Computed values

With HSE06, we obtain for Ge$_2$BiAsTe$_5$ in Cm a unit cell volume (Z = 2) of 568.0 Å³.

Calculations on ScRuSn in I4/mmm with r2SCAN yield a unit cell volume of 244.3 Å³ and a number of formula units Z of 4.

Calculations on Mg$_2$HgSe$_3$ in Cc with PBEsol yield a unit-cell volume of 648.6 Å³ and a number of atoms in the cell of 24.

Calculations on SbP3 in R3 with PBEsol yield a unit-cell volume (hexagonal axes, 12 atoms) of 259.2 Å³.

Calculations on GeSi$_2$N$_4$ in Pm with PBEsol yield a cell volume (Z = 2) of 154.9 Å³.

With r2SCAN+rVV10, we obtain for ZrVF$_6$ in R$\bar{3}$ a unit cell volume (hexagonal axes, 24 atoms) of 338.4 Å³.

Calculations on HfCl$_2$Br$_2$ in P2/c with r2SCAN+D3(BJ) yield a unit cell volume (10 atoms) of 302.7 Å³ and a volume per atom of 30.27 Å³.

With r2SCAN, we obtain for TiO$_2$-II in Pbcn a unit cell volume (Z = 4) of 122.6 Å³.

With PBE, we obtain for ordered YGa$_{0.5}$Al$_{0.5}$O$_3$ in P$\bar{6}$m2 a unit-cell volume (10 atoms) of 123.8 Å³.

Calculations on TaRu$_5$Si$_4$ in P4/mmm with PBEsol yield a volume of the unit cell (Z = 1) of 129.1 Å³.

Calculations on NaRhO$_2$ in R$\bar{3}$m with PBE yield a conventional cell volume (hexagonal axes) of 133.9 Å³, a number of atoms in the cell of 12 and a volume per atom of 11.15 Å³.

Calculations on Zr$_3$ZnAl$_2$ in P4/mmm with r2SCAN yield a unit cell volume (Z = 1) of 113.5 Å³.

Calculations on La$_2$(Te$_2$O$_4$)(SO$_4$)$_2$ in P$\bar{1}$ with r2SCAN+rVV10 yield a cell volume of 263.2 Å³ and a number of formula units Z of 1.

With r2SCAN, we obtain for TaTiNb$_2$Cu$_4$ in P4mm a volume of the conventional unit cell (Z = 1) of 118.8 Å³.

With r2SCAN, we obtain for Li$_2$Pd$_3$O$_7$ in P$\bar{1}$ a unit-cell volume (Z = 2) of 266.4 Å³ and a volume per atom of 11.10 Å³.

Calculations on WS$_2$ in Pnma with rVV10 yield a cell volume V (12 atoms) of 228.9 Å³.

Calculations on LaPt2Mg2 in P4/mmm with r2SCAN yield a unit-cell volume (5 atoms) of 106.2 Å³ and a volume per atom of 21.25 Å³.

With PBEsol, we obtain for LaPdPb$_2$ in P4/mmm a unit cell volume of 100.3 Å³, a number of atoms in the cell of 4 and a volume per atom of 25.08 Å³.

With SevenNet-0 (machine-learned potential), we obtain for Heusler TiCo$_2$Al in Fm$\bar{3}$m a cell volume (Z = 4) of 198.2 Å³.

Calculations on Sc2Pd3PtZn3 in Cm with PET-OMat-S (machine-learned potential) yield a volume of the unit cell (18 atoms) of 287.6 Å³.

With r2SCAN, we obtain for Mg3Os2P2 in C2/m a conventional cell volume (Z = 2) of 231.7 Å³ and a volume per atom of 16.55 Å³.

With r2SCAN+rVV10, we obtain for C$_8$H$_{12}$CdN$_8$O$_4$ in P2$_1$/c a unit cell volume of 628.3 Å³, a number of atoms in the cell of 66 and a volume per atom of 9.520 Å³.

With r2SCAN+rVV10, we obtain for Sr$_2$CuAl in R3m a volume of the unit cell (hexagonal axes) of 404.6 Å³ and a number of atoms in the cell of 12.

With PBEsol, we obtain for TiGaCl$_6$ in R$\bar{3}$ a unit-cell volume (hexagonal axes, Z = 3) of 516.5 Å³.